Simulation summary

r²SCAN+rVV10 predicts that Cd3Zn2TeSe4 (Imm2) has a theoretical density of 5.64 g cm⁻³, a decomposition energy ΔE$_d$ (compound minus competing phases) of 29 meV atom⁻¹ and an E$_{coh}$ of 2.76 eV atom⁻¹.